Calculated properties

formula	space group	theory	result
orthorhombic Ba$_3$MgSn$_3$	Pmmn	r²SCAN	cell volume V (14 atoms) 520.5 Å³
In3AlAs2Bi2	P3m1	r²SCAN	cell volume V (8 atoms) 253.6 Å³
Nb6AlGa	Pm-3	AM05	unit cell volume (8 atoms) 136.3 Å³
GaUF6	Fm-3m	r2SCAN+U	unit cell volume (Z = 4) 801.9 Å³
orthorhombic Ta$_3$WN$_4$	Imm2	SevenNet-l3i5 (machine-learned potential)	cell volume (16 atoms) 172.8 Å³
orthorhombic TaPt	Cmcm	PET-OMat-S (machine-learned potential)	volume of the conventional unit cell 134.7 Å³; number of atoms in the cell 8
Na2LiSbO4	P-6m2	GGA-PBEsol	unit cell volume 103.7 Å³; number of formula units Z 1; volume per atom 12.97 Å³
monoclinic Ta$_3$NbC$_2$	Pm	r²SCAN	unit cell volume 83.30 Å³; number of atoms in the cell 6; volume per atom 13.88 Å³
Ag3TeS	P-1	r²SCAN	volume of the unit cell (Z = 2) 229.8 Å³
tetragonal SrTi$_2$SnO$_6$	P4/mmm	GGA-PBEsol	volume of the unit cell 118.3 Å³; number of formula units Z 1
cubic Mo$_6$Co$_4$Ni$_2$C	Fd$\bar{3}$m	GGA-PBE	unit cell volume (Z = 8) 1281 Å³
La5AuSn2	Pbam	r²SCAN	unit cell volume 531.4 Å³; number of atoms in the cell 16